Calculated properties

Sc3InB4 (space group Pmmm) was studied in r2SCAN meta-GGA, where its elastic modulus c44 equals 142 GPa, its elastic modulus c55 equals 148 GPa and its elastic modulus c66 equals 143 GPa.
Pd8CuAl2 (space group C2/m) was studied in r2SCAN meta-GGA, where its elastic modulus c11 equals 260 GPa, its elastic modulus c12 equals 142 GPa, its elastic modulus c13 equals 113 GPa, its elastic modulus c22 equals 224 GPa, its elastic modulus c23 equals 149 GPa and its elastic modulus c33 equals 259 GPa.
SrAlSi5O2N7 (space group P1) was studied in r2SCAN meta-GGA, where its elastic modulus c11 equals 298 GPa, its elastic modulus c12 equals 84.8 GPa, its elastic modulus c13 equals 61.1 GPa, its elastic modulus c22 equals 294 GPa, its elastic modulus c23 equals 131 GPa and its elastic modulus c33 equals 294 GPa.
Ta3PdN (space group Cmcm) was studied in r2SCAN meta-GGA, where its elastic modulus c44 equals 33.5 GPa, its elastic modulus c55 equals 87.9 GPa and its elastic modulus c66 equals 128 GPa.
Ba4PN (space group P2/m) was studied in r2SCAN+rVV10, where its elastic modulus c46 equals 0.1 GPa.
Ba4Mn3TiO12 (space group R-3m) was studied in r2SCAN+U, where its elastic modulus c11 equals 253 GPa, its elastic modulus c12 equals 81.2 GPa, its elastic modulus c13 equals 64.0 GPa, its elastic modulus c33 equals 297 GPa, its elastic modulus c44 equals 54.4 GPa and its elastic modulus c14 equals 4.4 GPa.
Cu2SiSe2S (space group Cmc21) was studied in r2SCAN meta-GGA, where its elastic modulus c44 equals 27.0 GPa, its elastic modulus c55 equals 30.2 GPa and its elastic modulus c66 equals 33.2 GPa.
GdMo16O44 (space group P1) was studied in r2SCAN+U, where its elastic modulus c24 equals -3.5 GPa, its elastic modulus c25 equals 0.0 GPa, its elastic modulus c26 equals 2.1 GPa, its elastic modulus c34 equals -0.7 GPa, its elastic modulus c35 equals 1.4 GPa and its elastic modulus c36 equals 2.3 GPa.
C4H7LiO6 (space group P21/c) was studied in r2SCAN+rVV10, where its elastic modulus c11 equals 51.5 GPa, its elastic modulus c12 equals 5.2 GPa, its elastic modulus c13 equals 27.4 GPa, its elastic modulus c22 equals 28.2 GPa, its elastic modulus c23 equals 3.5 GPa and its elastic modulus c33 equals 60.7 GPa.
Within r2SCAN meta-GGA, Bi2ZnPdO6 (space group R3) is found to have an elastic modulus c11 of 206 GPa, an elastic modulus c12 of 135 GPa, an elastic modulus c13 of 68.9 GPa, an elastic modulus c33 of 137 GPa, an elastic modulus c44 of 39.5 GPa and an elastic modulus c14 of 14.0 GPa.
Within r2SCAN meta-GGA, Y4Ga2N (space group I4/mmm) is found to have an elastic modulus c11 of 170 GPa, an elastic modulus c12 of 30.0 GPa, an elastic modulus c13 of 46.6 GPa, an elastic modulus c33 of 116 GPa, an elastic modulus c44 of 28.3 GPa and an elastic modulus c66 of 57.3 GPa.
Ta2CSe2 (space group R-3m) was studied in r2SCAN+rVV10, where its elastic modulus c11 equals 272 GPa, its elastic modulus c12 equals 55.1 GPa, its elastic modulus c13 equals 21.1 GPa, its elastic modulus c33 equals 58.9 GPa, its elastic modulus c44 equals 11.4 GPa and its elastic modulus c14 equals -4.3 GPa.